compound  space group  case  method  remark  result
LaKS2  R-3m  substitutional Tb on the La site  r2SCAN+rVV10 with HSE06 band edges  4f levels left out  (0/+) CTL above the VBM 0.34 eV; (0/+) CTL below the CBM 3.15 eV
Zn3CaO4  Cm  substitutional La on the Ca site  r2SCAN with HSE06 band edges  further charges may be stable  (0/+) CTL above the VBM 2.98 eV; (0/+) CTL below the CBM 0.04 eV
Pd3Nb2Se8  Pbam  substitutional Br on the Se site, 4h position, fractional coordinates 0.07, 0.38, 0.5  DFT-HSE06  further charges may be stable  (0/+) CTL above the VBM 0.86 eV; (0/+) CTL below the CBM 0.14 eV
Zn4MgS5  P3m1  H at an interstitial site  DFT-HSE06  -  (-/+) CTL above the VBM 1.86 eV; (-/+) CTL below the CBM 1.59 eV
ZnCdSe2  P-4m2  substitutional In on the Cd site  DD-RSH-CAM  -  (0/+) CTL above the VBM 2.37 eV; (0/+) CTL below the CBM 0.02 eV
Mo4Nd2TlLiO16  C2/c  Li-site vacancy  r2SCAN with HSE06 band edges  further charges may be stable; 4f levels left out  (-/0) CTL above the VBM 0.98 eV; (-/0) CTL below the CBM 2.83 eV
Si  -  Bi–vacancy pair (E center) (Bi_Si–V_Si)  DFT-HSE06  -  (0/+) CTL above the VBM 0.19 eV; (0/+) CTL below the CBM 0.95 eV; (-/0) CTL above the VBM 0.75 eV; (-/0) CTL below the CBM 0.39 eV
gamma-B  -  interstitial B  DD-RSH-CAM  further charges may be stable  (+/3+) CTL above the VBM 0.34 eV; (+/3+) CTL below the CBM 1.77 eV; (0/+) CTL above the VBM 2.07 eV; (0/+) CTL below the CBM 0.04 eV
SnSiSe3  P21/c  Sn antisite on the Se site, 4e site (0.51, 0.72, 0.81)  DFT-HSE06  further charges may be stable  (0/+) CTL above the VBM 0.33 eV; (0/+) CTL below the CBM 1.88 eV; (-/0) CTL above the VBM 1.26 eV; (-/0) CTL below the CBM 0.95 eV; (2-/-) CTL above the VBM 1.28 eV; (2-/-) CTL below the CBM 0.93 eV
InP  -  Si at an interstitial site  r2SCAN+rVV10 with HSE06 band edges  -  (0/2+) CTL above the VBM 1.19 eV; (0/2+) CTL below the CBM 0.22 eV
GaMg2SbN4  Pmn21  Mg antisite on the Ga site  DD-RSH-CAM  further charges may be stable  (-/0) CTL above the VBM 1.03 eV; (-/0) CTL below the CBM 2.19 eV
Hf2TiS6  C2/m  Al on Ti's site  r2SCAN+rVV10 with HSE06 band edges  -  (-/0) CTL above the VBM 0.00 eV; (-/0) CTL below the CBM 1.30 eV
Cd5SeS4  R3m  H at an interstitial site  r2SCAN+rVV10 with HSE06 band edges  -  (-/+) CTL above the VBM 1.58 eV; (-/+) CTL below the CBM 0.13 eV
2H-MoS2  -  W–vacancy defect pair (W_Mo–V_S)  DFT-HSE06  -  (-/0) CTL above the VBM 0.82 eV; (-/0) CTL below the CBM 0.62 eV
Cd2B2O5  P-1  Cd-site vacancy, atomic position 2i: 0.23, 0.35, 0.09  r2SCAN with HSE06 band edges  further charges may be stable  (0/2+) CTL above the VBM 0.26 eV; (0/2+) CTL below the CBM 4.09 eV; (2-/-) CTL above the VBM 1.96 eV; (2-/-) CTL below the CBM 2.39 eV
AlIn3O6  R-3  H at an interstitial site  DD-RSH-CAM  -  (0/+) CTL above the VBM 4.52 eV; (0/+) CTL below the CBM 0.03 eV
wurtzite-stannite HgCu2SiSe4  -  Cu-site vacancy  DFT-HSE06  -  (-/0) CTL above the VBM 0.04 eV; (-/0) CTL below the CBM 1.01 eV
MoMg3N4  Pmn21  interstitial N  DFT-HSE06  further charges may be stable  (-/0) CTL above the VBM 2.97 eV; (-/0) CTL below the CBM 1.29 eV
Ca4AsPO  I4mm  Se on As's site  DFT-HSE06  -  (0/+) CTL above the VBM 2.03 eV; (0/+) CTL below the CBM 0.00 eV
amorphous Si42.86N57.14 (at.%)  -  substitutional Ge on the Si site, ⟨…⟩ over sites  DFT-HSE06  this method failed its lab check in oxides; a learned potential made the glass; the carrier often lies away from the defect  (2-/0) CTL above the VBM 2.95 eV; (2-/0) CTL below the CBM 1.26 eV
wurtz-kesterite SnZnLi2Se4  -  Sn antisite on the Zn site  DFT-HSE06  -  (+/2+) CTL above the VBM 1.27 eV; (+/2+) CTL below the CBM 1.30 eV; (0/+) CTL above the VBM 1.46 eV; (0/+) CTL below the CBM 1.12 eV; (-/0) CTL above the VBM 2.56 eV; (-/0) CTL below the CBM 0.02 eV
ZrHfO4  Pc  La–Mg defect pair (La_Zr–Mg_Hf), atomically ordered alloy  DFT-r2SCAN  the host may rearrange around La_Zr–Mg_Hf(-1)  (3-/-) CTL above the VBM 0.84 eV
4H-SiC  -  P–Ti defect pair (P_Si–Ti_Si)  DFT-r2SCAN  -  (0/+) CTL above the VBM 2.20 eV
Al3AgAs2Te2  P-4m2  Te antisite on the As site  DFT-HSE06  further charges may be stable  (-/+) CTL above the VBM 1.41 eV; (-/+) CTL below the CBM 0.12 eV
Zn2Si2AsP3  C2  As-site vacancy  r2SCAN with HSE06 band edges  -  (0/+) CTL above the VBM 0.72 eV; (0/+) CTL below the CBM 1.18 eV; (-/0) CTL above the VBM 1.27 eV; (-/0) CTL below the CBM 0.63 eV
MgP2O6  C2/c  Mg-site vacancy, Wyck. 4c, x/a = 0.25, y/b = 0.25, z/c = 0  r2SCAN with HSE06 band edges  further charges may be stable  (2-/-) CTL above the VBM 3.10 eV; (2-/-) CTL below the CBM 4.64 eV
tetradymite-type Bi2Te2Se  R-3m  Bi vacancy  r2SCAN+rVV10 with HSE06 band edges  -  (3-/+) CTL above the VBM 0.34 eV; (3-/+) CTL below the CBM 0.37 eV
BaSi7N10  Pc  N antisite on the Si site, 2a site at (0.42, 0.03, 0.34)  DD-RSH-CAM  further charges may be stable  (3-/2-) CTL above the VBM 4.17 eV; (3-/2-) CTL below the CBM 2.14 eV
Mg3Cs4H10  Cmce  substitutional Zn on the Mg site, 4a site at (0, 0, 0)  DFT-HSE06  -  (0/2+) CTL above the VBM 1.81 eV; (0/2+) CTL below the CBM 2.46 eV
CdCN2  R-3m  interstitial N  r2SCAN with HSE06 band edges  -  (0/+) CTL above the VBM 0.21 eV; (0/+) CTL below the CBM 3.42 eV; (-/0) CTL above the VBM 1.94 eV; (-/0) CTL below the CBM 1.69 eV; (2-/-) CTL above the VBM 2.50 eV; (2-/-) CTL below the CBM 1.13 eV
CdAg2SiTe4  I-42m  Te antisite on the Cd site  r2SCAN+rVV10 with HSE06 band edges  -  (0/+) CTL above the VBM 0.08 eV; (0/+) CTL below the CBM 1.03 eV; (-/0) CTL above the VBM 0.79 eV; (-/0) CTL below the CBM 0.32 eV; (2-/-) CTL above the VBM 1.02 eV; (2-/-) CTL below the CBM 0.09 eV
hafnon (HfSiO4)  -  Si–Ti defect pair (Si_Hf–Ti_Hf)  DFT-HSE06  -  (3-/2-) CTL above the VBM 5.85 eV; (3-/2-) CTL below the CBM 1.39 eV